Calculated properties

Cl₄KTl [I4₁/a]
functional: r2SCAN+rVV10
ρ: 3.62 g/cm3
energy relative to the most stable decomposition products: -5 meV per atom
cohesive energy of the solid: 2.82 eV/atom

MnO₁₂P₄ [Pbcn]
functional: r2SCAN+U
⟨V_Bader⟩(Mn): 6.5 Å^3
⟨V_Bader⟩(P): 2.9 Å^3
⟨V_Bader⟩(O): 16.5 Å^3

LiCd2GaS4 [I-42m]
functional: PBEsol
lowest zone-center optical phonon frequency (negative if imaginary): 65.54 cm-1
ε∞ (isotropic average): 5.566
orientationally averaged refractive index in the long-wavelength limit: 2.359
optical anisotropy Δn (ne − no): 0.040

RuHCl6 [C2/m]
functional: r2SCAN+rVV10
enthalpy of formation: -0.65 eV/atom

Gd₀.₅Ho₀.₅TaO₄ [P2/c], statistically disordered mixed crystal
functional: r2SCAN
average size of the atomic-sphere spin moments on gadolinium sites with holmium 4f moments left out: 6.87 Bohr magnetons

C₆H₈CdN₁₀S₂ [P2₁/c]
functional: r2SCAN+rVV10 shifted to the HSE06 gap
optical absorption edge at 1 μm⁻¹ (direct transitions only): 5.43 eV
theoretical onset energy in excess of the band gap Eg: 0.07 eV
optical absorption edge at 10 μm⁻¹ (direct transitions only): 5.49 eV
coefficient of direct absorption for 589 nm light: 0.00 per μm
ideal solar cell efficiency η (thickness L = 0.5 μm, direct absorption): 0.0 %

Cu₂GeS₂Te [Imm2], uniaxial strain ε = -1% along [010]
functional: PBEsol
remark: without LO-TO splitting
ω_max(Γ): 368 cm-1

RaNp2F11 [Ibam]
functional: r2SCAN+U
saturation magnetic polarisation Js: 0.20 T
degree of spin polarisation at the Fermi energy: 100 %

Mg(NO₃)₂·2H₂O [P2₁/c]
functional: r2SCAN+rVV10
remark: without LO-TO splitting
ω_max(Γ): 3683 cm-1

GeHgLi₂Se₄ [I4̄2m]
functional: r2SCAN+rVV10
electric field gradient Vzz at Li: -0.038 ×10²¹ V/m²
quadrupole asymmetry parameter for lithium: 0.00
absolute value of eQV_zz/h at the lithium nucleus: 0.037 MHz
highest NQR transition frequency for Li: 0.018 MHz
electric field gradient Vzz at Ge: -1.16 ×10²¹ V/m²
quadrupole asymmetry parameter for germanium: 0.00

Ag₂BaS₄Zr [I222]
functional: r2SCAN+rVV10
per-atom electron population of the occupied Ag(4d) states: 9.8
barycentre of the filled part of the Ag 4d band referenced to the valence band edge Ev: -4.45 eV
per-atom electron population of the occupied Ba(5p) states: 6.0
barycentre of the filled part of the Ba 5p band referenced to the valence band edge Ev: -13.56 eV
per-atom electron population of the occupied Zr(4d) states: 2.7
per-atom electron population of the occupied S(3p) states: 4.9

ClCu₂O₈Pb₂RuSr₂ [P4/mmm]
functional: HSE06
theoretical bandgap: 1.06 eV

Al₁₂Mg₁₆Pd [Cm]
functional: r2SCAN
ħω_p: 3.97 eV
√⟨v_F²⟩: 6.02 ×10⁵ m/s
product of electrical resistivity ρ and carrier mean free path λ: 20.1 ×10⁻¹⁶ Ω m²
lowest plasma frequency ωp: 3.91 eV
largest principal value of ωp: 4.02 eV
figure of merit ρλ along the optimal transport axis: 19.4 ×10⁻¹⁶ Ω m²

As₃La₆P₂Sb [C2/m]
functional: r2SCAN+rVV10
ħω_p: 0.62 eV
√⟨v_F²⟩: 3.36 ×10⁵ m/s
product of electrical resistivity ρ and carrier mean free path λ: 459 ×10⁻¹⁶ Ω m²
lowest plasma frequency ωp: 0.53 eV
largest principal value of ωp: 0.69 eV
figure of merit ρλ along the optimal transport axis: 373 ×10⁻¹⁶ Ω m²

NiS₅TiY [C2/m]
functional: r2SCAN+rVV10
ρ: 4.03 g/cm3
energy relative to the most stable decomposition products: 77 meV per atom
cohesive energy of the solid: 5.10 eV/atom
DOS at the Fermi level: 0.12 per eV per atom

Cu₂NiZn [P4/mmm]
functional: r2SCAN
λ_dip (reflectance): 670 nm
dip reflectivity R_dip: 62 %